DFT results

PBE0@PBE predicts that zinc-blende GaP [F-43m] (-0.75% biaxial strain in the (001) plane) has a calculated band-gap energy of 2.8 eV. Experiment gives unstrained GaP (sphalerite, F-43m) a band gap of 2.24 eV (298 K).
r²SCAN predicts that TaWVRu [F-43m] has a K0 of 269 GPa.
PBEsol on HSE06 bands+SOC gives NaCl-type CaTe a spherically averaged electron mobility μn (300 K) of 94.33 cm²/(V s), a directionally averaged electron mobility in the plane of the applied strain at T = 300 K of 94.33 cm²/(V s), an out-of-plane electron mobility at 300 K under in-plane strain of 94.33 cm²/(V s), a directionally averaged hole mobility at 300 K of 77.05 cm²/(V s), a 300 K average hole mobility in the plane of the applied strain of 77.05 cm²/(V s) and a mobility of holes along the normal to the strained plane at T = 300 K of 77.05 cm²/(V s).
r²SCAN gives BaZr2SnO6 [R3m] a magnetic moment of 0.0 Bohr magnetons per atom.
r²SCAN+SOC gives NbMoN2 [P63/mmc] a ΔHf of -0.9 eV per atom.
PBE gives WIr [P4/mmm, tetragonal] a theoretical density of 20.61 g/cm³, an E_coh of 8.16 eV per atom and a density of states at the Fermi level of 0.44 per eV per atom.
r²SCAN predicts that KMgP [P6_3/mmc, hexagonal] (no spin) has a ΔHf of -0.7 eV per atom.
LDA predicts that TiO2(B) [C2/m, monoclinic] has a hole conductivity effective mass (directional harmonic mean) of 3.759 m0. In the lab, TiO2 (anatase, I41/amd) shows a hole mass of 0.8 m_e.